Q: What does r2SCAN give for a (10-11)-oriented Ti2ZnC MAX phase surface (top layer Ti, then C)?
A: The E_vac − E_F is 3.18 eV.

Q: What does r2SCAN give for a (101)-oriented Fe3O4 surface [Imma, no. 74] (top layer Fe, then Fe and 4 O)?
A: The E_vac − E_F is 3.57 eV.
Measurements on Fe3O4 (magnetite, Fd-3m) find a work function of 5.2 eV (approximate value).